DFT results

[r2SCAN+SOC] In2AgAsS2 (space group I-4m2, #119) (remark: The undoped crystal's own electrons and holes change the coefficient by 10 μV/K or more up to 10¹⁹ per cm³ at 600 K and up to 10²⁰ at 900 K, and the second set's often at heavier doping and lower temperature too. Those values, of which some even have their sign reversed, hang on the gap, and on giving electrons and holes the same relaxation time. r2SCAN usually makes a gap too narrow. HSE06 gives these bands a gap of 0.77 eV): intrinsic σ/τ along the a axis at 300 K = 0.0096 ×10¹⁸ per Ω m s, intrinsic σ/τ along the a axis at 600 K = 0.32 ×10¹⁸ per Ω m s, intrinsic σ/τ along the a axis at 900 K = 1.2 ×10¹⁸ per Ω m s, relaxation-time-normalized electrical conductivity of the undoped crystal parallel to the c axis at 300 K = 0.0064 ×10¹⁸ per Ω m s, relaxation-time-normalized electrical conductivity of the undoped crystal parallel to the c axis at 600 K = 0.23 ×10¹⁸ per Ω m s, relaxation-time-normalized electrical conductivity of the undoped crystal parallel to the c axis at 900 K = 0.91 ×10¹⁸ per Ω m s
[r2SCAN+rVV10 with HSE06 band edges] orthorhombic Sb2S3(100) covered by rhombohedral LaAlO3(10-14): valence band lineup (LaAlO3 measured from Sb2S3) = -1.95 eV, conduction band lineup (LaAlO3 measured from Sb2S3) = 1.51 eV
[r2SCAN] Al4GaNi (space group I4_1/amd, #141): reflectance at 450 nm = 66 %, reflectance at 550 nm = 52 %, reflectance at 633 nm = 45 %, reflectance at 650 nm = 43 %
[LDA] TiGe3O8 (space group P2/m, #10), neutral vacant germanium site (site 1 of 2), 48-atom cell, from the pure elements (remark: doubtful: it includes the strain energy of another functional's geometry): E_f = 12.28 eV
[r2SCAN] MgCaSrSi2O7 (space group P2_1, #4): vibrational free energy at 50 K = 81 meV atom⁻¹, vibrational free energy at 100 K = 79 meV atom⁻¹, vibrational free energy at 200 K = 71 meV atom⁻¹, vibrational free energy at 298 K = 55 meV atom⁻¹, vibrational free energy at 600 K = -25 meV atom⁻¹, vibrational free energy at 1000 K = -185 meV atom⁻¹
[r2SCAN+rVV10] SnBS3 (space group P2_1/c, #14): shear modulus μ = 13.5 GPa, E = 33.9 GPa, Poisson ratio (ν) = 0.25, ρ = 3.58 g/cm^3, bulk modulus = 20.9 GPa, elastic anisotropy index Aᵁ = 3.4
[r2SCAN] Cu2Na (space group Fd-3m, #227): λep = 0.180, electron mean free path at 300 K = 22.57 nm
[r2SCAN+rVV10] C8H7CoNO5 (space group P-1, #2): Vzz(N) = -6.28 ×10²¹ V/m², ηQ(N) = 0.45, N quadrupolar coupling constant CQ (absolute value) = 3.10 MHz, max. NQR freq. (N) = 2.67 MHz, Vzz(Co) = -9.33 ×10²¹ V/m², ηQ(Co) = 0.92
[r2SCAN with HSE06 band edges] ScY3O6 (space group Cmc2_1, #36), nickel atom occupying a scandium lattice site: 300 K emission peak width (FWHM) for capture of a VBM hole by the -2 charge state = 0.68 eV
[r2SCAN+rVV10 with HSE06 band edges] Pb(111) on LaGaO3(120) (orthorhombic perovskite structure): φBn = 1.96 eV
[r2SCAN+rVV10 shifted to the HSE06 gap] Cd2RbCl5 (space group Cmcm, #63): direct absorption onset at α = 1 μm⁻¹ = 4.90 eV, calculated absorption onset energy minus bandgap = 0.69 eV, direct absorption onset at α = 10 μm⁻¹ = 5.43 eV, direct-transition absorption coefficient α(589 nm) = 0.00 per μm, photovoltaic efficiency limit of a 0.5 μm film from direct optical transitions = 0.0 %
[r2SCAN] AgF3 (space group P6_122, #178): volume per atom = 14.1 Å³ per atom